With r²SCAN, we obtain for Ni3Zn2Ge in Cmmm an unscreened free-carrier plasma energy ħω_p of 6.17 eV, an unscreened plasma energy (minimum over polarisation directions) of 5.85 eV, a lowest plasmon energy of 16.38 eV, a plasmonic figure of merit −ε′/ε″ at 633 nm of 0.30, a solar absorptivity of the opaque material of 39 % and a visible light transmittance of a 10 nm film of 39 %.
With r²SCAN, we obtain for BaCu5In2 in Immm an unscreened free-carrier plasma energy ħω_p of 5.15 eV, an unscreened plasma energy (minimum over polarisation directions) of 4.63 eV, a lowest plasmon energy of 10.75 eV, a plasmonic figure of merit −ε′/ε″ at 633 nm of 1.2, a solar absorptivity of the opaque material of 29 % and a visible light transmittance of a 10 nm film of 37 %.
With r²SCAN, we obtain for CaPd3 in I4/mmm an unscreened free-carrier plasma energy ħω_p of 3.76 eV, an unscreened plasma energy (minimum over polarisation directions) of 2.74 eV, a lowest plasmon energy of 8.75 eV, a solar absorptivity of the opaque material of 46 %, a visible light transmittance of a 10 nm film of 27 % and an energy width ΔE of the hyperbolic window of 0.00 eV.
Calculations on ZrRuPdIn in F-43m with r²SCAN yield an unscreened free-carrier plasma energy ħω_p of 4.49 eV, a lowest plasmon energy of 13.65 eV, a solar absorptivity of the opaque material of 47 %, a visible light transmittance of a 10 nm film of 25 % and an average imaginary part of the interband relative permittivity (800–2500 nm) of 25.